DFT results

Calculations on Bi(PO3F)(IO3) in P21/c with r²SCAN+rVV10 yield a total spin moment per formula unit of 0.00 μB.
Calculations on CoFeHfSi₂ in I4̄m2, #119 with r2SCAN yield a total spin moment of 0.00 μB/formula unit.
Calculations on AlGe in P6₃/mmc, #194 with r2SCAN yield a total spin moment of 0.00 μB/formula unit.
With PBEsol, we obtain for Sc₄Au₃AgO₈ in R3̄m, #166 a net moment of 0.00 μB per formula unit.
With r²SCAN+rVV10, we obtain for Hg₃Te₂I₂ in I2₁3, #199 a magnetic moment of 0.00 μB per formula unit.
With HSE06, we obtain for Ni₂Pt₅Co₂Fe in P2/m, #10 (remark: another spin order may be lower) a net magnetic moment of 11.60 μB per formula unit.
With r2SCAN, we obtain for AlYGe in Cmcm, #63 a net moment of 0.00 μB/formula unit.
Calculations on CsDyMgSe3 in Cmcm with r2SCAN (remark: 4f moments left out) yield a total magnetic moment of 0.00 μB per formula unit.
Calculations on Nb₂Sc₂Li₄C₃ in P3̄m1, #164 with r2SCAN yield a net magnetic moment of 0.69 μB per formula unit.
Calculations on Li2TeO3 in C2/c with r²SCAN+D4 yield a total spin moment per formula unit of 0.00 μB.
Calculations on Al₇GaN₈ in Cm, #8 with r2SCAN yield a magnetic moment of 0.00 μB/formula unit.
With HSE06, we obtain for Ga₄HgAs₄S in R3m, #160 a magnetic moment per formula unit of 0.00 μB.
Calculations on SnZnMgO₄ in Imma, #74 with HSE06 yield a total spin moment of 0.00 μB/formula unit.
Calculations on IrCd in Pm-3m with r2SCAN yield a net magnetic moment of 0.00 μB per formula unit.
With r2SCAN, we obtain for MnInF₃ in Ama2, #40 (remark: not the ground state) a total magnetic moment of 5.0 μB per formula unit.
With r2SCAN, we obtain for FeTc₄Ge₃ in P3̄1m, #162 a net magnetic moment of 0.00 μB per formula unit.
With PBE, we obtain for NiW₄Zr₆Hf₃ in P6₃/mmc, #194 a net moment of 0.00 μB/formula unit.
With r²SCAN+rVV10, we obtain for CuAsF5 in C2/c a total spin moment of 0.00 μB per formula unit.
Calculations on TiNi in I4/mmm, #139 with PBEsol yield a net magnetic moment per formula unit of 0.02 μB.
Calculations on Al₂CuGd in R3̄m, #166 with r2SCAN yield a total spin moment of 7.7 μB/formula unit.
With PBEsol, we obtain for pyrophanite (manganese titanate) a magnetic moment of 0.00 μB per formula unit.
Calculations on MoTi₂Si₂ in P4/mbm, #127 with r2SCAN yield a net magnetic moment of 0.00 μB/formula unit.
Calculations on tungsten pentoxide (W₂O₅) in P2/m, #10 with r²SCAN+U yield a net moment of 0.00 μB/formula unit.
Calculations on RhFeCuO₄ in C222₁, #20 with r²SCAN+U yield a magnetic moment of 4.00 μB per formula unit.